PET-MAD-S 1.6 (machine-learned potential) predicts that ordered Hf1.5Zr0.5MoSi2 (Amm2) has a formation energy of -0.85 eV per atom.
r2SCAN+rVV10 shifted to the HSE06 gap gives ZnInAlTe3Se (P1) a refractive index at 589 nm (at 57° from b) of 3.05, a refractive index at 589 nm (at 10° from c) of 3.19 and a refractive index at 589 nm (at 45° from a) of 3.42.